Within r²SCAN, KAl2BiO6 (space group R3) (under an applied pressure of 8 GPa) (remark: without LO-TO splitting) is found to have a highest phonon wavenumber at q = 0 (without LO–TO splitting) of 793 cm⁻¹. BiIBr4 (space group C2/c) was studied in r2SCAN+rVV10, where its mean atomic volume equals 38.9 Å^3/atom. Ca2MgPtO6 (space group P21/c) (at 600 kelvin) was studied in r²SCAN, where its κ_lat (a axis) equals 2.6 W/(m·K), its lattice thermal conductivity along [010] equals 2.6 W/(m·K) and its lattice thermal conductivity along the c axis equals 2.9 W/(m·K). Within r2SCAN+SOC, chalcopyrite BeSiP2 is found to have a number density of carriers of each sign without doping at 900 K of 1.7e+16 per cm³. Within r²SCAN, Mn2Pt8P (space group P4/mmm) is found to have a Mn 3d PDOS at EF (states/eV/Mn atom) of 0.19, a Pt 5d PDOS at EF (states/eV/Pt atom) of 0.61 and a P 3p PDOS at EF (states/eV/P atom) of 0.18. Within r²SCAN, Ca2Pd3O8 (space group C2/m) is found to have an elastic shear modulus of 46.9 GPa, an elastic modulus (E) of 125 GPa, a Poisson coefficient of 0.34, a ρ_calc of 5.29 g/cm^3, a bulk modulus of 127 GPa and a universal anisotropy index A^U of 0.43. Within r2SCAN+rVV10, Rb2HfBr2Cl4 (space group I4/mmm) is found to have a mean atomic volume of 29.7 Å^3/atom. Within r²SCAN, Np3PuO8 (space group Pm-3m) is found to have a mean atomic volume of 13.3 Å^3/atom. Pd5Pt2Au5 (space group C2/m) was studied in r²SCAN, where its Pd 4d PDOS at EF (states/eV/Pd atom) equals 0.93, its Pt 5d PDOS at EF (states/eV/Pt atom) equals 1.22 and its Au 5d PDOS at EF (states/eV/Au atom) equals 0.23. titania (TiO2) (space group P-31m) was studied in r²SCAN, where its ρ_calc equals 4.34 g/cm^3 and its cohesive energy per atom equals 6.69 eV per atom. Experimentally, TiO2 (phase not stated) has a cohesive energy of 6.45 eV per atom (heats of formation). Experimentally, TiO2 (rutile, P42/mnm) has a density of 4.25 g/cm³ (synthetic). Within HSE06+SOC, holes in NbSeCl3 (space group P2/c) is found to have a Seebeck coefficient (1e+18 cm⁻³ doping, 300 K) of 572 μV K⁻¹, a Seebeck coefficient (1e+19 cm⁻³ doping, 300 K) of 375 μV K⁻¹, a Seebeck coefficient (1e+20 cm⁻³ doping, 300 K) of 188 μV K⁻¹ and a Seebeck coefficient (1e+21 cm⁻³ doping, 300 K) of 57 μV K⁻¹. C4H12CoO9 (space group Cc) was studied in r2SCAN+U+rVV10, where its E_form equals -0.96 eV per atom.